Compound	Symmetry	Functional	CIELAB lightness L*	CIELAB a* (+ red, − green)	b*	C*
tetragonal Ba5Mg4In	P4/mmm	DFT-r2SCAN	79	-3	3	5
orthorhombic LaAgIn2	Cmcm	DFT-r2SCAN	81	0.00	5	5
tetragonal MgAgAu2	I4/mmm	DFT-r2SCAN	90	-2	1	2
orthorhombic WMo	Cmmm	DFT-r2SCAN	81	0.00	2	2
CaCu5-type ThNi5	-	DFT-r2SCAN	84	-1	7	7
monoclinic ScPd2Zn2	C2/m	DFT-r2SCAN	79	0.00	12	12
monoclinic Sc2Zn3Al3	Pm	DFT-r2SCAN	82	-1	7	7
rhombohedral Sc4Ni2RhGa	R-3m	DFT-r2SCAN	69	2	0.00	2
tetragonal Sc2Ni9Cu	P4/mmm	DFT-r2SCAN	81	3	2	3
Ga6Al	P4/nbm	DFT-r2SCAN	94	0.00	0.00	0.00
tetragonal Ca9In4N	I4/m	DFT-r2SCAN	73	6	4	7
TiV4Ru5	P4/mmm	DFT-r2SCAN	81	2	-5	5
HoFeSi	P4/nmm	DFT-r2SCAN	71	6	4	7
BaPd4Pt	Cmmm	DFT-r2SCAN	80	1	1	1
Sc6ZrS8	Fm-3m	DFT-r2SCAN	66	18	59	61
Sc3Te2Se	C2/m	DFT-r2SCAN	54	17	-3	17